Simulation summary

With r²SCAN, we obtain for Ba2RhH6 (space group Fm-3m) a r2SCAN electron-phonon resistivity at room temperature in the lowest-resistivity direction of 19.57 uOhm cm, a ratio of the largest to the smallest principal resistivity calculated with r2SCAN of 1, a phonon contribution to the resistivity at 77 K (Ziman formula, r2SCAN meta-GGA) of 3.46 uOhm cm, a temperature coefficient of the phonon-limited resistivity at room temperature in r2SCAN of 0.44 % per K, a Drude relaxation time at room temperature (r2SCAN) of 37.5 fs and an intraband plasma energy at the r2SCAN level of 2.58 eV.

Calculations on AlZnLi2 (space group F-43m, cubic) with r²SCAN yield a r2SCAN electron-phonon resistivity at room temperature in the lowest-resistivity direction of 6.16 uOhm cm, a ratio of the largest to the smallest principal resistivity calculated with r2SCAN of 1, a phonon contribution to the resistivity at 77 K (Ziman formula, r2SCAN meta-GGA) of 0.66 uOhm cm, a temperature coefficient of the phonon-limited resistivity at room temperature in r2SCAN of 0.40 % per K, a Drude relaxation time at room temperature (r2SCAN) of 15.2 fs and an intraband plasma energy at the r2SCAN level of 7.23 eV.

Calculations on ZrAs2 (zirconium diarsenide) (space group P4/nmm, tetragonal) with r²SCAN yield a r2SCAN electron-phonon resistivity at room temperature in the lowest-resistivity direction of 17.81 uOhm cm, a ratio of the largest to the smallest principal resistivity calculated with r2SCAN of 5.61, a resistivity due to phonon scattering at 77 K, calculated with Ziman's formula of 3.74 uOhm cm, a temperature coefficient of the phonon-limited resistivity at room temperature in r2SCAN of 0.362 % per K, a Drude relaxation time at room temperature (r2SCAN) of 7.2 fs and an intraband plasma energy at the r2SCAN level of 5.27 eV.

Calculations on Sc2B2S (space group P-6m2, hexagonal) with r²SCAN yield a r2SCAN electron-phonon resistivity at room temperature in the lowest-resistivity direction of 14.54 uOhm cm, a ratio of the largest to the smallest principal resistivity calculated with r2SCAN of 1.83, a phonon contribution to the resistivity at 77 K (Ziman formula, r2SCAN meta-GGA) of 0.67 uOhm cm, a temperature coefficient of the phonon-limited resistivity at room temperature of 0.49 % per K, a Drude relaxation time at room temperature (r2SCAN) of 15.4 fs and an intraband plasma energy at the r2SCAN level of 4.30 eV.

With r²SCAN, we obtain for PdLi2Si (space group F-43m, cubic) a r2SCAN electron-phonon resistivity at room temperature in the lowest-resistivity direction of 9.29 uOhm cm, a ratio of the largest to the smallest principal resistivity calculated with r2SCAN of 1, a phonon contribution to the resistivity at 77 K (Ziman formula, r2SCAN meta-GGA) of 1.28 uOhm cm, a temperature coefficient of the phonon-limited resistivity at room temperature in r2SCAN of 0.38 % per K, a Drude relaxation time at room temperature (r2SCAN) of 9.0 fs and an intraband plasma energy at the r2SCAN level of 7.63 eV.

With r²SCAN, we obtain for NaAu2 (space group Fd-3m) a r2SCAN electron-phonon resistivity at room temperature in the lowest-resistivity direction of 10.88 uOhm cm, a ratio of the largest to the smallest principal resistivity calculated with r2SCAN of 1, a phonon contribution to the resistivity at 77 K (Ziman formula, r2SCAN meta-GGA) of 2.44 uOhm cm, a temperature coefficient of the phonon-limited resistivity at room temperature in r2SCAN of 0.34 % per K, a Drude relaxation time at room temperature of 13.3 fs and an intraband plasma energy at the r2SCAN level of 5.81 eV.

With r²SCAN, we obtain for Sn3IrBa (space group I4mm, tetragonal) a r2SCAN electron-phonon resistivity at room temperature in the lowest-resistivity direction of 20.61 uOhm cm, a ratio of the largest to the smallest principal resistivity calculated with r2SCAN of 1.54, a phonon contribution to the resistivity at 77 K (Ziman formula, r2SCAN meta-GGA) of 5.38 uOhm cm, a temperature coefficient of the phonon-limited resistivity at room temperature in r2SCAN of 0.35 % per K, a Drude relaxation time at room temperature (r2SCAN) of 14.5 fs and an intraband plasma energy at the r2SCAN level of 3.55 eV.